DFT results

| crystal | space group | method | result |
|---|---|---|---|
| SrNa2GeBr6 | R3, rhombohedral | HSE06 | conventional cell volume (hexagonal axes, 30 atoms) 966.4 Å³ |
| Zn2SeTe | P3m1, trigonal | PBEsol | unit cell volume (4 atoms) 100.4 Å³ |
| GeSnO4 | Cmmm, orthorhombic | PBEsol | unit cell volume 129.3 Å³; number of atoms in the cell 12 |
| AgCsF3 perovskite | - | PBE | unit-cell volume 379.1 Å³; number of formula units Z 4 |
| Ta2RhSi2 | P4/mbm | r2SCAN+D3(BJ)-ATM | unit cell volume (Z = 2) 146.3 Å³ |
| Zr2Pd3GaSb | R3m | r2SCAN | cell volume V (hexagonal axes) 394.2 Å³; number of atoms in the cell 21 |
| CdCuAg | Imma, orthorhombic | PW91 | volume of the conventional unit cell 206.6 Å³; number of formula units Z 4 |
| elpasolite-type AgKCs2F6 | - | HSEsol | unit cell volume 761.6 Å³; number of atoms in the cell 40; volume per atom 19.04 Å³ |
| Al6P5As | Pmm2 | PBE | unit cell volume (12 atoms) 255.3 Å³ |
| Ca4ZnPb2 | R-3m | N12 | unit cell volume (hexagonal axes, Z = 3) 648.1 Å³ |
| Nb5Ta2Ti | I4/mmm, tetragonal | mBEEF | volume of the unit cell 277.1 Å³; number of atoms in the cell 16; volume per atom 17.32 Å³ |
| AlGa3In2As6 | Cm, monoclinic | PBE | unit cell volume 620.1 Å³; number of atoms in the cell 24 |
| Cd4Sr4SbAs3F4 | P4mm, tetragonal | r2SCAN+rVV10 | cell volume 342.6 Å³; number of atoms in the cell 16; volume per atom 21.41 Å³ |
| LiLa2TaO6 | R-3 | PBEsol | volume of the conventional unit cell (hexagonal axes, 30 atoms) 372.8 Å³ |
| MgK2GeSe3S | Cm, monoclinic | r2SCAN | volume of the conventional unit cell (Z = 2) 422.6 Å³ |
| NaZr2O2 | R-3m | r2SCAN | cell volume V (hexagonal axes, 15 atoms) 222.3 Å³; volume per atom 14.82 Å³ |
| NbLaO4 | P2/c, monoclinic | LDA | unit-cell volume 158.2 Å³; number of formula units Z 2; volume per atom 13.18 Å³ |
| Pb3BaS4 | Cmmm, orthorhombic | PET-OMAD-S (machine-learned potential) | unit cell volume (Z = 2) 437.3 Å³ |
| In3CsTe4 | P4/mcc, tetragonal | r2SCAN+rVV10 | unit cell volume 563.0 Å³; number of atoms in the cell 16 |
| LaYGeMoO8 | I-4 | vdW-DF-cx | unit cell volume 306.1 Å³; number of formula units Z 2 |
| NbAlSr2O6 | P4/mmm, tetragonal | PBE | volume of the unit cell (10 atoms) 123.3 Å³ |
| Ti2GeSi | P21/m | r2SCAN | unit cell volume 122.8 Å³; number of formula units Z 2; volume per atom 15.35 Å³ |
| SnTa6Sb | Pm-3, cubic | SevenNet-l3i5 (machine-learned potential) | unit cell volume (Z = 1) 150.2 Å³ |
| LiGdSe2 | R-3m | r2SCAN | conventional cell volume (hexagonal axes) 284.8 Å³; number of atoms in the cell 12 |
| AlGaInP3 | Imm2, orthorhombic | PBEsol | volume of the conventional unit cell (12 atoms) 262.5 Å³ |
| Tb5Ni2Te2 | Cmcm | r2SCAN | unit-cell volume 959.0 Å³; number of formula units Z 4 |
| Sc2InGaN4 | Cmmm | PBE | unit cell volume 185.0 Å³; number of atoms in the cell 16; volume per atom 11.57 Å³ |
| Ag2SrBaAsSb | Imm2, orthorhombic | SevenNet-0 (machine-learned potential) | unit cell volume 704.1 Å³; number of formula units Z 4; volume per atom 29.34 Å³ |
| ZnCs2Cl5 | P4/mmm, tetragonal | HSE03 | conventional cell volume (8 atoms) 265.6 Å³ |
| IrHfY2Si2 | P-4m2, tetragonal | r2SCAN | volume of the conventional unit cell (6 atoms) 120.8 Å³ |
| AlScLa2O6 | R-3, rhombohedral | MACE-MPA-0 (machine-learned potential) | unit cell volume (hexagonal axes) 367.4 Å³; number of atoms in the cell 30; volume per atom 12.25 Å³ |
| Ga2InGe | P4/mmm, tetragonal | OFR2 | conventional cell volume (4 atoms) 79.16 Å³; volume per atom 19.79 Å³ |